First-principles data

Crystal	Symmetry	System	Theory	Result
V2MnRu5	I4/mmm, No. 139	-	r²SCAN	nearest-neighbour Mn–Ru distance 2.65 Å; first-neighbor distance r(Ru–Ru) 2.65 Å; nearest-neighbour V–Ru distance 2.65 Å
chalcopyrite AgAlS2	I-42d, No. 122	T = 300 K	r²SCAN	κ_lat 1.2 W/(m·K); phonon thermal conductivity of the isotopically pure crystal 1.2 W/(m·K); lattice thermal conductivity at a grain size of 100 nm 0.96 W/(m·K); lattice thermal diffusivity 0.68 mm²/s; isochoric volumetric heat capacity 1.71 MJ/(m³ K); C_v-weighted anharmonic phonon linewidth as % of frequency 4.2
Cu2SnGeO6	Pmm2, No. 25	-	DFT-LDA	near-Fermi-level density of states (DOS, window half-width ≈ 0.2 eV) 0.461 states/eV per atom
Mg2Sc2Co	I4/mmm	-	DFT-LDA	near-Fermi-level density of states (DOS, window half-width ≈ 0.2 eV) 0.589 states/eV per atom; spin polarization near E_F -6.55 %; maximum local spin moment 0.766 μB